First-principles data

AcZnAsO [P4/nmm] / r²SCAN / Ac 6d electron count per atom (filled states): 1.3 / actinium 6d band centre (filled states only, valence band top at zero): -3.69 eV / Ac 5f electron count per atom (filled states): 0.5 / actinium 5f band centre (filled states only, valence band top at zero): -3.08 eV / Zn 3d electron count per atom (filled states): 10 / zinc 3d band centre (filled states only, valence band top at zero): -7.26 eV
Zr₅CoSb₃ [P6₃/mcm] / r²SCAN / Zr 4d electron count per atom (filled states): 3.3 / occupied Zr 4d band center relative to the Fermi level: -2.08 eV / Co 3d electron count per atom (filled states): 7.8 / occupied Co 3d band center relative to the Fermi level: -2.25 eV / Sb 5s electron count per atom (filled states): 1.5 / occupied Sb 5s band center relative to the Fermi level: -10.32 eV
Sr₂TiGeO₆ [Fm3̄m] / r²SCAN / O 2p electron count per atom (filled states): 5.1 / oxygen 2p band centre (filled states only, valence band top at zero): -2.37 eV
FePtO2 [R-3m] / r2SCAN+U / Fe 3d electron count per atom (filled states): 5.7 / occupied Fe 3d band center relative to the Fermi level: -7.36 eV / Pt 5d electron count per atom (filled states): 8.6 / occupied Pt 5d band center relative to the Fermi level: -2.73 eV / O 2p electron count per atom (filled states): 5.1 / occupied O 2p band center relative to the Fermi level: -5.50 eV
Zr₂PdAu [Pmc2₁] / r²SCAN / Zr 4d electron count per atom (filled states): 3.0 / occupied Zr 4d band center relative to the Fermi level: -2.22 eV / Pd 4d electron count per atom (filled states): 9.1 / occupied Pd 4d band center relative to the Fermi level: -3.86 eV / Au 5d electron count per atom (filled states): 9.4 / occupied Au 5d band center relative to the Fermi level: -5.69 eV
CsAuBr₆ [P1̄] / r2SCAN+rVV10 / Cs 5p electron count per atom (filled states): 6.0 / cesium 5p band centre (filled states only, valence band top at zero): -6.79 eV / Au 5d electron count per atom (filled states): 9.2 / gold 5d band centre (filled states only, valence band top at zero): -3.81 eV / Br 4p electron count per atom (filled states): 5.3 / bromine 4p band centre (filled states only, valence band top at zero): -1.73 eV
Nb₃Ru₄Ga [R3̄m] / r²SCAN / Ga 4p electron count per atom (filled states): 2.3 / occupied Ga 4p band center relative to the Fermi level: -4.22 eV
UAuGe [P63/mmc] / r²SCAN / Ge 4s electron count per atom (filled states): 1.4 / occupied Ge 4s band center relative to the Fermi level: -8.78 eV / Ge 4p electron count per atom (filled states): 3.0 / occupied Ge 4p band center relative to the Fermi level: -2.76 eV
C₈H₈Br₂Pt [P2₁/c] / r2SCAN+rVV10 / Pt 5d electron count per atom (filled states): 8.4 / platinum 5d band centre (filled states only, valence band top at zero): -2.69 eV / C 2p electron count per atom (filled states): 3.1 / H 1s electron count per atom (filled states): 0.7 / hydrogen 1s band centre (filled states only, valence band top at zero): -5.86 eV / Br 4p electron count per atom (filled states): 5.4
Y₅Mg₄Ru₄ [I4/m] / r²SCAN / Y 4d electron count per atom (filled states): 2.1 / occupied Y 4d band center relative to the Fermi level: -1.88 eV / Ru 4d electron count per atom (filled states): 7.8 / occupied Ru 4d band center relative to the Fermi level: -1.62 eV
Na₃BaYb₂BiSb₂ [Amm2] / r2SCAN+rVV10 / Ba 5p electron count per atom (filled states): 6.0 / occupied Ba 5p band center relative to the Fermi level: -14.53 eV / Yb 5d electron count per atom (filled states): 1.5 / Yb 4f electron count per atom (filled states): 13.9 / occupied Yb 4f band center relative to the Fermi level: -0.10 eV / Bi 6s electron count per atom (filled states): 1.7
C₈H₁₂Cl₄FeN₆ [P1̄] / r2SCAN+rVV10 / H 1s electron count per atom (filled states): 0.5 / hydrogen 1s band centre (filled states only, valence band top at zero): -8.33 eV / Cl 3p electron count per atom (filled states): 5.7 / chlorine 3p band centre (filled states only, valence band top at zero): -2.91 eV
Ba₂AgZrTe₅ [Cmc2₁] / r2SCAN+rVV10 / Ag 4d electron count per atom (filled states): 9.8 / occupied Ag 4d band center relative to the Fermi level: -4.36 eV / Ba 5p electron count per atom (filled states): 6.0 / occupied Ba 5p band center relative to the Fermi level: -13.02 eV / Zr 4d electron count per atom (filled states): 2.8 / occupied Zr 4d band center relative to the Fermi level: -2.50 eV
V₂Ru₃Si₂ [R3m] / r²SCAN / V 3d electron count per atom (filled states): 3.7 / occupied V 3d band center relative to the Fermi level: -2.30 eV / Ru 4d electron count per atom (filled states): 7.4 / occupied Ru 4d band center relative to the Fermi level: -3.03 eV / Si 3p electron count per atom (filled states): 2.9 / occupied Si 3p band center relative to the Fermi level: -3.89 eV
K₂LiAgF₆ [Fm3̄m] / r²SCAN / K 3p electron count per atom (filled states): 6.0 / potassium 3p band centre (filled states only, valence band top at zero): -10.53 eV / Ag 4d electron count per atom (filled states): 8.9 / silver 4d band centre (filled states only, valence band top at zero): -3.79 eV / F 2p electron count per atom (filled states): 5.7 / fluorine 2p band centre (filled states only, valence band top at zero): -2.37 eV
WMoSe₃S [P3m1] / r2SCAN+rVV10 / W 5d electron count per atom (filled states): 4.9 / tungsten 5d band centre (filled states only, valence band top at zero): -3.57 eV / Mo 4d electron count per atom (filled states): 5.2 / molybdenum 4d band centre (filled states only, valence band top at zero): -3.00 eV / Se 4p electron count per atom (filled states): 4.2 / selenium 4p band centre (filled states only, valence band top at zero): -3.57 eV
Ga2TeSeS [Cc] / r2SCAN+rVV10 / Ga 4s electron count per atom (filled states): 1.0 / gallium 4s band centre (filled states only, valence band top at zero): -7.34 eV / Ga 4p electron count per atom (filled states): 1.8 / Te 5s electron count per atom (filled states): 1.7 / tellurium 5s band centre (filled states only, valence band top at zero): -10.85 eV / Te 5p electron count per atom (filled states): 4.2
La₁₂Ni₂Ir₅ [C2/m] / r²SCAN / La 5d electron count per atom (filled states): 2.2 / occupied La 5d band center relative to the Fermi level: -2.01 eV / La 4f electron count per atom (filled states): 0.2 / occupied La 4f band center relative to the Fermi level: -2.05 eV / Ni 3d electron count per atom (filled states): 8.8 / occupied Ni 3d band center relative to the Fermi level: -2.09 eV
Cs₃V₄O₈(TeO₃)₂Cl [Pnnm] / r2SCAN+U / Te 5p electron count per atom (filled states): 1.9 / tellurium 5p band centre (filled states only, valence band top at zero): -5.35 eV / Cl 3p electron count per atom (filled states): 5.7 / chlorine 3p band centre (filled states only, valence band top at zero): -1.91 eV / O 2p electron count per atom (filled states): 4.9 / oxygen 2p band centre (filled states only, valence band top at zero): -3.75 eV
Mg₂PdAu [P4/mmm] / r²SCAN / Pd 4d electron count per atom (filled states): 9.7 / occupied Pd 4d band center relative to the Fermi level: -3.02 eV / Au 5d electron count per atom (filled states): 9.8 / occupied Au 5d band center relative to the Fermi level: -5.24 eV
Na2ThF6 [P321] / r²SCAN / Th 6d electron count per atom (filled states): 1.1 / thorium 6d band centre (filled states only, valence band top at zero): -2.32 eV / Th 5f electron count per atom (filled states): 0.5 / thorium 5f band centre (filled states only, valence band top at zero): -1.48 eV / F 2p electron count per atom (filled states): 5.6 / fluorine 2p band centre (filled states only, valence band top at zero): -1.20 eV
C6H4Cl4GaNSTe [P-1] / r2SCAN+rVV10 / N 2p electron count per atom (filled states): 3.7 / nitrogen 2p band centre (filled states only, valence band top at zero): -4.26 eV / H 1s electron count per atom (filled states): 0.7 / hydrogen 1s band centre (filled states only, valence band top at zero): -5.64 eV / Ga 4s electron count per atom (filled states): 0.9 / gallium 4s band centre (filled states only, valence band top at zero): -8.65 eV
Cd₅V₃O(PO₄)₆ [C2/c] / r2SCAN+U / Cd 4d electron count per atom (filled states): 10 / cadmium 4d band centre (filled states only, valence band top at zero): -7.91 eV / V 3d electron count per atom (filled states): 3.0 / vanadium 3d band centre (filled states only, valence band top at zero): -2.80 eV / P 3p electron count per atom (filled states): 1.0 / phosphorus 3p band centre (filled states only, valence band top at zero): -6.72 eV
Pd₂Te₂Se [P2₁/m] / r²SCAN / Se 4p electron count per atom (filled states): 4.4 / occupied Se 4p band center relative to the Fermi level: -3.53 eV
NbRh₅Zn₄ [P4/mmm] / r²SCAN / Nb 4d electron count per atom (filled states): 4.0 / occupied Nb 4d band center relative to the Fermi level: -3.64 eV / Rh 4d electron count per atom (filled states): 8.6 / occupied Rh 4d band center relative to the Fermi level: -2.48 eV / Zn 3d electron count per atom (filled states): 10 / occupied Zn 3d band center relative to the Fermi level: -6.92 eV
CsNpSe2F [P21/m] / r2SCAN+rVV10 / Cs 5p electron count per atom (filled states): 6.0 / cesium 5p band centre (filled states only, valence band top at zero): -7.75 eV / Np 6d electron count per atom (filled states): 2.0 / neptunium 6d band centre (filled states only, valence band top at zero): -3.37 eV / Np 5f electron count per atom (filled states): 3.9 / neptunium 5f band centre (filled states only, valence band top at zero): -0.85 eV
TiNb₃Mn₈ [Cm] / r²SCAN / Ti 3d electron count per atom (filled states): 2.9 / occupied Ti 3d band center relative to the Fermi level: -1.58 eV / Nb 4d electron count per atom (filled states): 4.4 / occupied Nb 4d band center relative to the Fermi level: -2.02 eV / Mn 3d electron count per atom (filled states): 5.7 / occupied Mn 3d band center relative to the Fermi level: -2.80 eV
Rb3Cu2ZnF9 [C2] / r2SCAN+U / Rb 4p electron count per atom (filled states): 6.0 / rubidium 4p band centre (filled states only, valence band top at zero): -7.69 eV / Cu 3d electron count per atom (filled states): 9.1 / copper 3d band centre (filled states only, valence band top at zero): -2.94 eV / Zn 3d electron count per atom (filled states): 10 / zinc 3d band centre (filled states only, valence band top at zero): -3.54 eV
D03 Ni₃Sb / r²SCAN / Ni 3d electron count per atom (filled states): 9.0 / occupied Ni 3d band center relative to the Fermi level: -1.87 eV / Sb 5s electron count per atom (filled states): 1.5 / occupied Sb 5s band center relative to the Fermi level: -11.26 eV / Sb 5p electron count per atom (filled states): 3.7 / occupied Sb 5p band center relative to the Fermi level: -5.34 eV
Ba6Sr7 [R-3m] / r²SCAN / Ba 5p electron count per atom (filled states): 6.0 / occupied Ba 5p band center relative to the Fermi level: -14.92 eV
Sr₃Cu₄Ag₂ [C2/m] / r²SCAN / Cu 3d electron count per atom (filled states): 9.9 / occupied Cu 3d band center relative to the Fermi level: -2.80 eV / Ag 4d electron count per atom (filled states): 9.9 / occupied Ag 4d band center relative to the Fermi level: -5.28 eV
LaAu₃Zn [Pnma] / r²SCAN / Zn 3d electron count per atom (filled states): 10 / occupied Zn 3d band center relative to the Fermi level: -7.57 eV